- Li2HPO4 (P21): r2SCAN meta-GGA net magnetic moment 0.00 μB/formula unit
- Ti2B2C (No. 166): DFT (PBE) net magnetic moment 0.00 μB/formula unit
- La5Sb3 (No. 193): r2SCAN+rVV10 net magnetic moment 1.67 μB/formula unit
- Zn2MgO3 (No. 186): r2SCAN meta-GGA net magnetic moment 0.00 μB/formula unit
- FeSi-type AlPt: DFT-LDA net magnetic moment 0.00 μB/formula unit
- RbKCO3 (C2/c): r2SCAN meta-GGA net magnetic moment 0.00 μB/formula unit
- La16Pd15SnSb32 (I-42m): r2SCAN+rVV10 net magnetic moment 0.00 μB/formula unit
- AuCl2 (P-1): r2SCAN+rVV10 net magnetic moment 0.00 μB/formula unit